r2SCAN gives La$_{2}$Al$_{2}$Pb$_{3}$Ge (P3m1) (uniaxially strained by +1.6% along [11$\bar{2}$0]) a density of states within about 0.2 eV of the Fermi level of 0.499 states/eV per atom. vdW-DF3-opt2 predicts that YRhAuCu (Pmmm) has a density of states within about 0.2 eV of the Fermi level of 0.132 states/eV per atom. AM05 predicts that NbAgGe2 (P4/nmm) has a density of states within about 0.2 eV of the Fermi level of 0.334 states/eV per atom. LDA gives C40 VSi2 (P6222) (-1.2% uniaxial strain along [11-20]) a density of states within about 0.2 eV of the Fermi level of 0.589 states/eV per atom, an energy relative to the unstrained cell of 2.260 meV/atom and a uniaxial stress, positive in tension of -4.814 GPa. optB88-vdW gives La$_{3}$Au$_{2}$Si$_{4}$ (010) (C2/m) (slab thickness = 4.2 Å) a density of states within about 0.2 eV of the Fermi level of 0.512 states/eV per atom. MS-PBEl gives Ti2PtRe (P4/mmm) a density of states within about 0.2 eV of the Fermi level of 0.575 states/eV per atom and a mean Fermi velocity of 3.978 10⁵ m/s. r2SCAN predicts that BaAuIn$_{3}$ (I4mm) (-1% equibiaxial strain in (110)) has a density of states within about 0.2 eV of the Fermi level of 0.378 states/eV per atom, an energy relative to the unstrained cell of 1.453 meV/atom and a mean in-plane stress, positive in tension of -0.890 GPa. WC predicts that VPt$_{3}$Zn$_{2}$ (P4/mmm) has a density of states within about 0.2 eV of the Fermi level of 0.508 states/eV per atom. r2SCAN predicts that VNb$_{2}$ (I4/mmm) has a density of states within about 0.2 eV of the Fermi level of 1.530 states/eV per atom and a mean Fermi velocity of 4.013 10⁵ m/s. EV93 gives Ti$_{2}$CrMn$_{2}$Fe (C2/m) (with the lattice vectors of Zr$_{2}$CrMn$_{2}$Fe) (remark: doubtful) a density of states within about 0.2 eV of the Fermi level of 0.998 states/eV per atom, a spin polarisation near the Fermi level of 10.38 % and a largest spin moment on one atom of 2.767 μB. PBEsol gives ZrPtSn (P$\bar{6}$2m) (remark: doubtful: the average over energy may be far from the value at the Fermi level itself, and can even change the other way) a density of states within about 0.2 eV of the Fermi level of 0.625 states/eV per atom. vdW-DF gives a 2D form of Ni$_{2}$AsSe$_{2}$ (bilayer, parallel stacking, Se over As) a density of states within about 0.2 eV of the Fermi level of 0.535 states/eV per atom. r2SCAN predicts that NbAg2 (Immm) has a density of states within about 0.2 eV of the Fermi level of 0.454 states/eV per atom, a shear modulus (Hill average) of 31.26 GPa, a Young's modulus (Hill average) of 87.55 GPa, a Poisson's ratio (Hill average) of 0.400, a longitudinal speed of sound in a polycrystal of 4.349 km/s and a transverse speed of sound in a polycrystal of 1.774 km/s. r2SCAN gives NbV$_{5}$ (P$\bar{3}$m1) a density of states within about 0.2 eV of the Fermi level of 1.534 states/eV per atom. HSE06 predicts that YCuPdIn (F$\bar{4}$3m) has a density of states within about 0.2 eV of the Fermi level of 0.479 states/eV per atom, a mean Fermi velocity of 6.575 10⁵ m/s, a shear modulus (Hill average) of 26.00 GPa, a Young's modulus (Hill average) of 71.57 GPa, an elastic constant C11 of 131.4 GPa and an elastic constant C12 of 78.61 GPa. HISS gives AlBNP (Pmm2) (+2.4% uniaxial strain along [001]) a density of states within about 0.2 eV of the Fermi level of 0.146 states/eV per atom. AM05 gives Pd$_{2}$Ge (P6$_{3}$/mmc) a density of states within about 0.2 eV of the Fermi level of 0.503 states/eV per atom. r2SCAN gives AgCuCoSn (Pmmm) a density of states within about 0.2 eV of the Fermi level of 0.620 states/eV per atom and a mean Fermi velocity of 3.834 10⁵ m/s. PBEsol gives NiAgGa$_{4}$ (P4/mmm) a density of states within about 0.2 eV of the Fermi level of 0.353 states/eV per atom. PBEsol predicts that Ti$_{4}$CN$_{3}$ (I4/mmm) (with the lattice vectors of Zr$_{4}$CN$_{3}$) has a density of states within about 0.2 eV of the Fermi level of 0.421 states/eV per atom. MGGAC gives HgInAs (C2/m) (uniaxially strained by -1.2% along [001]) a density of states within about 0.2 eV of the Fermi level of 0.324 states/eV per atom. r2SCAN predicts that NiCuAl4 (P3m1) (-3% biaxial strain in the (10-10) plane, other dimensions held) has a density of states within about 0.2 eV of the Fermi level of 0.291 states/eV per atom and a mean in-plane stress, positive in tension of -10.28 GPa. r2SCAN predicts that FeCr$_{2}$S$_{4}$ (010) (C2/m) (slab thickness = 4.7 Å) (remark: doubtful) has a density of states within about 0.2 eV of the Fermi level of 0.280 states/eV per atom, a spin polarisation near the Fermi level of -99.85 % and a largest spin moment on one atom of 3.414 μB. HSE06 gives the (101) surface of Ta4CoSi (P4/mcc) (7.7 Å film) a density of states within about 0.2 eV of the Fermi level of 0.586 states/eV per atom.